Computed values

Q: What does PBEsol, with the gap widened to HSE06's give for Al2GeN4Zn in I-42m, #121?
A: The high-frequency dielectric constant with the band gap corrected to the HSE06 value is 4.6 and the static dielectric constant with the band gap corrected to the HSE06 value is 8.7.

Q: What does the bands' velocities (r2SCAN, with PBEsol's spin-orbit correction) give for RuIr2 intermetallic in P-3m1, #164?
A: The ω_p (r2SCAN + SOC correction, if any) is 9.06 eV.

Task: estimate the DFT-HSE06 result for BiMgRh2O6 (bismuth magnesium rhodium oxide) in R3, #146.
Answer: calculated energy band gap 0.23 eV

Q: What does DFT-r2SCAN give for the (10-10) surface of Ir3Zn2Si (iridium zinc silicide) in P-3m1, #164?
A: The surface energy γ is 2.10 J/m2.

Task: estimate the DFT-r2SCAN result for a single silicon impurity atom in BGe2Mn6 in P-62m, #189 (remark: it replaces B).
Answer: enthalpy of solution at saturation -0.26 eV, change in volume on solute incorporation 7.9 Å³ per solute atom and impurity magnetic moment -0.2 μB

Q: What does r2SCAN+rVV10 give for AlOPZn in Pca21, #29?
A: The heat of formation is -1.50 eV atom⁻¹.

Q: What does DFT-PBEsol give for CaMgO6ScW in Cm, #8?
A: The heat of formation is -2.78 eV atom⁻¹.

Task: estimate the DFT-r2SCAN result for Ba2Mn2S5 (barium manganese sulfide) in C2/m, #12.
Answer: 44 component of the elastic stiffness tensor in Voigt notation 26.7 GPa, 55 component of the elastic stiffness tensor in Voigt notation 34.0 GPa, 66 component of the elastic stiffness tensor in Voigt notation 23.9 GPa, 15 component of the elastic stiffness tensor in Voigt notation 0.2 GPa, 25 component of the elastic stiffness tensor in Voigt notation 0.5 GPa and 35 component of the elastic stiffness tensor in Voigt notation 10.0 GPa

Task: estimate the DFT (LDA) result for Mo5Ru3Ni2 intermetallic in Cm, #8 (at a pressure of 7.5 GPa).
Answer: near-Fermi-level density of states (DOS, window half-width ≈ 0.2 eV) 0.933 states/eV per atom

Task: estimate the DFT-r2SCAN result for Ba2Pd4AgSn3 intermetallic in P-4m2, #115.
Answer: mass density 8.00 g cm⁻³

Task: estimate the r2SCAN+rVV10 result for Ba2MgBi3 intermetallic in Pnma, #62.
Answer: 5d-projected local density of states at the Fermi level per eV per barium atom 0.20, 6s-projected local density of states at the Fermi level per eV per bismuth atom 0.017 and 6p-projected local density of states at the Fermi level per eV per bismuth atom 0.48

Task: estimate the DFT-r2SCAN result for CaMg3Cu2 intermetallic in P6/mmm, #191.
Answer: Drude plasma frequency 5.18 eV, rms electron group velocity at E_F 6.96 ×10⁵ m/s, bulk resistivity × electron mean free path 13.9 ×10⁻¹⁶ Ω m², minimum plasma frequency 4.27 eV, plasma frequency along the direction where it is highest 6.62 eV and resistivity–mean free path product along the best axis 8.95 ×10⁻¹⁶ Ω m²